Computed values

1. FeSi-type RhSn: the Boltzmann equation for a metal (r2SCAN, scaled by Ziman's formula, with PBEsol's spin-orbit correction) phonon-limited resistivity at 77 K from the Ziman formula (r2SCAN, including any spin-orbit correction) 8.85 μΩ-cm